Computed values

Crystal	Space group	Theory	Net moment per formula unit [μB]
Hf3Zr2Hg4C4	No. 166	r2SCAN	0.00
CsTlNiF6	No. 216	r²SCAN+U	0.00
NbCrMo4N6	No. 156	LDA	0.00
Ti5Mo4Co	No. 123	vdW-DF-C09	0.24